- La3BiO7 (space group Cmcm), electrons: r2SCAN+SOC (PF/τ)_max (300 K) 3.6 ×10¹⁰ W/(m K² s), (PF/τ)_max (600 K) 9.4 ×10¹⁰ W/(m K² s), (PF/τ)_max (900 K) 16 ×10¹⁰ W/(m K² s)
- CuBeGaSe3 (space group Cm), holes: HSE06+SOC (PF/τ)_max (300 K) 13 ×10¹⁰ W/(m K² s), (PF/τ)_max (600 K) 24 ×10¹⁰ W/(m K² s), (PF/τ)_max (900 K) 33 ×10¹⁰ W/(m K² s)
- CsAuSe3 (space group C2/c, no. 15), mobile electrons: r2SCAN+SOC maximum power factor per unit relaxation time (PF/τ) for Seebeck magnitudes ≥ 100 μV/K at 300 K 2.9 ×10¹⁰ W/(m K² s)
- Ir2Se3 (iridium(III) selenide) (space group R-3c, no. 167), mobile electrons: r2SCAN+SOC (remark: The undoped crystal's own electrons and holes change the coefficient by 10 μV/K or more up to 10¹⁸ per cm³ at 600 K and up to 10²⁰ at 900 K, and the second set's often at heavier doping and lower temperature too. Those values, of which some even have their sign reversed, hang on the gap, and on giving electrons and holes the same relaxation time. r2SCAN usually makes a gap too narrow. HSE06 gives these bands a gap of 1.07 eV) (PF/τ)_max (300 K) 16 ×10¹⁰ W/(m K² s), (PF/τ)_max (600 K) 52 ×10¹⁰ W/(m K² s), (PF/τ)_max (900 K) 79 ×10¹⁰ W/(m K² s)
- CsCu2Sc3Te6 (space group C2/m), holes: r2SCAN+SOC (remark: The undoped crystal's own electrons and holes change the coefficient by 10 μV/K or more up to 10¹⁹ per cm³ at 300 K, up to 10¹⁹ at 600 K and up to 10²⁰ at 900 K, and the second set's often at heavier doping and lower temperature too. Those values hang on the gap, and on giving electrons and holes the same relaxation time. r2SCAN usually makes a gap too narrow. HSE06 gives these bands a gap of 0.47 eV) maximum power factor per unit relaxation time (PF/τ) for Seebeck magnitudes ≥ 100 μV/K at 600 K 6.3 ×10¹⁰ W/(m K² s), maximum power factor per unit relaxation time (PF/τ) for Seebeck magnitudes ≥ 100 μV/K at 900 K 9.9 ×10¹⁰ W/(m K² s)
- GaGeSe (space group R-3m, no. 166), hole transport: HSE06+SOC maximum power factor per unit relaxation time (PF/τ) for Seebeck magnitudes ≥ 100 μV/K at 600 K 16 ×10¹⁰ W/(m K² s)
- ordered PbZr0.25Ti0.75O3 (space group I4mm, no. 107), hole transport: r2SCAN+SOC (PF/τ)_max (300 K) 7.0 ×10¹⁰ W/(m K² s), (PF/τ)_max (600 K) 18 ×10¹⁰ W/(m K² s), (PF/τ)_max (900 K) 32 ×10¹⁰ W/(m K² s)
- ScSe2 (space group C2/m, no. 12), hole transport: r2SCAN+SOC (remark: The undoped crystal's own electrons and holes change the coefficient by 10 μV/K or more up to 10¹⁹ per cm³ at 600 K and up to 10¹⁹ at 900 K, and the second set's often at heavier doping and lower temperature too. Those values hang on the gap, and on giving electrons and holes the same relaxation time. r2SCAN usually makes a gap too narrow. HSE06 gives these bands a gap of 0.87 eV) maximum power factor per unit relaxation time (PF/τ) for Seebeck magnitudes ≥ 100 μV/K at 600 K 17 ×10¹⁰ W/(m K² s)